{"formula": "Te2Se", "sg": "Cmcm", "xc": "r2SCAN+rVV10", "convex hull distance ΔE_hull [meV atom⁻¹]": 89, "energy of cohesion [eV per atom]": 2.50, "DOS at the Fermi level [per eV per atom]": 0.60, "band value of the electronic specific heat coefficient [mJ/(mol K²)]": 4.20, "crystallographic density Dx [g/cm3]": 5.61, "formation energy with SOC [eV per atom]": 0.068}
{"formula": "Pt2Si", "sg": "I4/mmm", "xc": "r²SCAN", "convex hull distance ΔE_hull [meV atom⁻¹]": 0.0, "energy of cohesion [eV per atom]": 6.11, "DOS at the Fermi level [per eV per atom]": 0.23, "band value of the electronic specific heat coefficient [mJ/(mol K²)]": 1.65, "crystallographic density Dx [g/cm3]": 14.99, "formation energy with SOC [eV per atom]": -0.733, "expt.": "density 15.196 g/cm³ (α, ZrH2 type, at 34 at.% Si, X-ray density), formation enthalpy -213.4 kJ/mol"}
{"formula": "LaCu3Si", "sg": "Cmcm", "xc": "r²SCAN", "convex hull distance ΔE_hull [meV atom⁻¹]": 55, "energy of cohesion [eV per atom]": 4.41, "DOS at the Fermi level [per eV per atom]": 0.45, "band value of the electronic specific heat coefficient [mJ/(mol K²)]": 5.25, "crystallographic density Dx [g/cm3]": 6.91}
{"formula": "Li3Pd3Zn2", "sg": "R3m", "xc": "r²SCAN", "convex hull distance ΔE_hull [meV atom⁻¹]": 7, "energy of cohesion [eV per atom]": 2.99, "DOS at the Fermi level [per eV per atom]": 0.33, "band value of the electronic specific heat coefficient [mJ/(mol K²)]": 6.24, "crystallographic density Dx [g/cm3]": 7.20}
{"formula": "K3Ce3CdS8", "sg": "C2/m", "xc": "r2SCAN+rVV10", "convex hull distance ΔE_hull [meV atom⁻¹]": 84, "energy of cohesion [eV per atom]": 4.54, "DOS at the Fermi level [per eV per atom]": 0.90, "band value of the electronic specific heat coefficient [mJ/(mol K²)]": 31.9, "crystallographic density Dx [g/cm3]": 3.54}
{"formula": "BaHf2F11", "sg": "Ibam", "xc": "r²SCAN", "convex hull distance ΔE_hull [meV atom⁻¹]": 106, "energy of cohesion [eV per atom]": 5.49, "DOS at the Fermi level [per eV per atom]": 0.83, "band value of the electronic specific heat coefficient [mJ/(mol K²)]": 27.6, "crystallographic density Dx [g/cm3]": 4.71, "formation energy with SOC [eV per atom]": -3.746}
{"formula": "Ba3Mg2As4", "sg": "C2/m", "xc": "r2SCAN+rVV10", "convex hull distance ΔE_hull [meV atom⁻¹]": 7, "energy of cohesion [eV per atom]": 3.72, "DOS at the Fermi level [per eV per atom]": 0.07, "band value of the electronic specific heat coefficient [mJ/(mol K²)]": 1.44, "crystallographic density Dx [g/cm3]": 4.79}
{"formula": "Pt4AlSi3", "sg": "Pm", "xc": "r²SCAN", "convex hull distance ΔE_hull [meV atom⁻¹]": 0.0, "energy of cohesion [eV per atom]": 5.85, "DOS at the Fermi level [per eV per atom]": 0.20, "band value of the electronic specific heat coefficient [mJ/(mol K²)]": 3.68, "crystallographic density Dx [g/cm3]": 12.22, "formation energy with SOC [eV per atom]": -0.789}
{"formula": "Sr2Ti2O5", "sg": "Imma", "xc": "r²SCAN", "convex hull distance ΔE_hull [meV atom⁻¹]": 70, "energy of cohesion [eV per atom]": 6.19, "DOS at the Fermi level [per eV per atom]": 0.24, "band value of the electronic specific heat coefficient [mJ/(mol K²)]": 5.13, "crystallographic density Dx [g/cm3]": 4.80}
{"formula": "Ba3In4Bi4", "sg": "Immm", "xc": "r2SCAN+rVV10", "convex hull distance ΔE_hull [meV atom⁻¹]": 37, "energy of cohesion [eV per atom]": 3.15, "DOS at the Fermi level [per eV per atom]": 0.25, "band value of the electronic specific heat coefficient [mJ/(mol K²)]": 6.4, "crystallographic density Dx [g/cm3]": 7.35, "formation energy with SOC [eV per atom]": -0.641}
{"formula": "Y2Co3", "sg": "Cmce", "xc": "r²SCAN", "convex hull distance ΔE_hull [meV atom⁻¹]": 13, "energy of cohesion [eV per atom]": 4.60, "DOS at the Fermi level [per eV per atom]": 0.68, "band value of the electronic specific heat coefficient [mJ/(mol K²)]": 8.00, "crystallographic density Dx [g/cm3]": 6.52}
{"formula": "Pd7AgSb2", "sg": "I4/mmm", "xc": "r²SCAN", "convex hull distance ΔE_hull [meV atom⁻¹]": 76, "energy of cohesion [eV per atom]": 3.95, "DOS at the Fermi level [per eV per atom]": 0.34, "band value of the electronic specific heat coefficient [mJ/(mol K²)]": 7.9, "crystallographic density Dx [g/cm3]": 10.28, "formation energy with SOC [eV per atom]": -0.275}
{"formula": "EuCuSn2", "sg": "Cmcm", "xc": "r²SCAN", "convex hull distance ΔE_hull [meV atom⁻¹]": 0.0, "energy of cohesion [eV per atom]": 3.64, "DOS at the Fermi level [per eV per atom]": 0.46, "band value of the electronic specific heat coefficient [mJ/(mol K²)]": 4.28, "crystallographic density Dx [g/cm3]": 7.70, "formation energy with SOC [eV per atom]": -0.488}
{"formula": "Y6C3Te2", "sg": "C2/m", "xc": "r²SCAN", "convex hull distance ΔE_hull [meV atom⁻¹]": 0.0, "energy of cohesion [eV per atom]": 5.65, "DOS at the Fermi level [per eV per atom]": 0.30, "band value of the electronic specific heat coefficient [mJ/(mol K²)]": 7.7, "crystallographic density Dx [g/cm3]": 5.30, "formation energy with SOC [eV per atom]": -0.915}
{"formula": "ZnNiRhO4", "sg": "Imma", "xc": "r2SCAN+U", "convex hull distance ΔE_hull [meV atom⁻¹]": 6, "DOS at the Fermi level [per eV per atom]": 0.37, "band value of the electronic specific heat coefficient [mJ/(mol K²)]": 6.09, "crystallographic density Dx [g/cm3]": 6.50}
{"formula": "CaNiPtSi2", "sg": "I-4m2", "xc": "r²SCAN", "convex hull distance ΔE_hull [meV atom⁻¹]": 13, "energy of cohesion [eV per atom]": 5.17, "DOS at the Fermi level [per eV per atom]": 0.54, "band value of the electronic specific heat coefficient [mJ/(mol K²)]": 6.35, "crystallographic density Dx [g/cm3]": 7.14, "formation energy with SOC [eV per atom]": -0.816}
{"formula": "TaRu2Be", "sg": "Fm-3m", "xc": "r²SCAN", "convex hull distance ΔE_hull [meV atom⁻¹]": 64, "energy of cohesion [eV per atom]": 6.50, "DOS at the Fermi level [per eV per atom]": 0.76, "band value of the electronic specific heat coefficient [mJ/(mol K²)]": 7.20, "crystallographic density Dx [g/cm3]": 12.04, "formation energy with SOC [eV per atom]": -0.415}
{"formula": "V3Mo5", "sg": "Im-3m", "xc": "r²SCAN", "convex hull distance ΔE_hull [meV atom⁻¹]": 15, "energy of cohesion [eV per atom]": 5.39, "DOS at the Fermi level [per eV per atom]": 0.51, "band value of the electronic specific heat coefficient [mJ/(mol K²)]": 9.68, "crystallographic density Dx [g/cm3]": 8.97}
{"formula": "Hf3Zr4", "sg": "P63/m", "xc": "r²SCAN", "convex hull distance ΔE_hull [meV atom⁻¹]": 35, "energy of cohesion [eV per atom]": 5.97, "DOS at the Fermi level [per eV per atom]": 0.72, "band value of the electronic specific heat coefficient [mJ/(mol K²)]": 11.90, "crystallographic density Dx [g/cm3]": 9.28, "formation energy with SOC [eV per atom]": 0.007}
{"formula": "ZrTi2InC", "sg": "P4/mmm", "xc": "r²SCAN", "convex hull distance ΔE_hull [meV atom⁻¹]": 27, "energy of cohesion [eV per atom]": 5.65, "DOS at the Fermi level [per eV per atom]": 0.45, "band value of the electronic specific heat coefficient [mJ/(mol K²)]": 5.25, "crystallographic density Dx [g/cm3]": 6.29}
{"formula": "CsRb3Zn2F9", "sg": "P-3m1", "xc": "r²SCAN", "convex hull distance ΔE_hull [meV atom⁻¹]": 40, "energy of cohesion [eV per atom]": 3.57, "DOS at the Fermi level [per eV per atom]": 0.29, "band value of the electronic specific heat coefficient [mJ/(mol K²)]": 10.2, "crystallographic density Dx [g/cm3]": 4.23}
{"formula": "Y4Au3Zn", "sg": "Pmm2", "xc": "r²SCAN", "convex hull distance ΔE_hull [meV atom⁻¹]": 15, "energy of cohesion [eV per atom]": 4.33, "DOS at the Fermi level [per eV per atom]": 0.84, "band value of the electronic specific heat coefficient [mJ/(mol K²)]": 15.84, "crystallographic density Dx [g/cm3]": 8.86, "formation energy with SOC [eV per atom]": -0.837}
{"formula": "Y2InC", "sg": "P63/mmc", "xc": "r²SCAN", "convex hull distance ΔE_hull [meV atom⁻¹]": 91, "energy of cohesion [eV per atom]": 5.10, "DOS at the Fermi level [per eV per atom]": 0.61, "band value of the electronic specific heat coefficient [mJ/(mol K²)]": 5.76, "crystallographic density Dx [g/cm3]": 5.50}
{"formula": "BaCeSe4", "sg": "C2/m", "xc": "r2SCAN+rVV10", "convex hull distance ΔE_hull [meV atom⁻¹]": 0.0, "energy of cohesion [eV per atom]": 4.68, "DOS at the Fermi level [per eV per atom]": 0.53, "band value of the electronic specific heat coefficient [mJ/(mol K²)]": 7.44, "crystallographic density Dx [g/cm3]": 5.83}